1. lithium aluminum disulfide (LiAlS2) in I-42d: optB88-vdW cell volume V (Z = 4) 316.0 Å³
2. Ag4Al3 in C2/m: EAM (force field) unit cell volume (Z = 2) 233.7 Å³
3. GeC7 in P-43m: r2SCAN meta-GGA unit-cell volume 57.12 Å³, number of atoms in the cell 8
4. Rb2NiAs2O7 in P21212: PBE+U cell volume V (24 atoms) 437.3 Å³
5. MnBaF3 in Pm-3m: r2SCAN+U unit cell volume (5 atoms) 86.30 Å³, volume per atom 17.26 Å³
6. SnAu2K2S4 in P-1: rVV10 unit cell volume 488.5 Å³, number of atoms in the cell 18, volume per atom 27.14 Å³
7. B3 magnesium telluride: GGA-PBEsol cell volume (8 atoms) 266.9 Å³, volume per atom 33.37 Å³
8. FePd2Al3 in P-3m1: HSE06 hybrid DFT (remark: not the ground state; doubtful) conventional cell volume (Z = 1) 84.14 Å³, volume per atom 14.02 Å³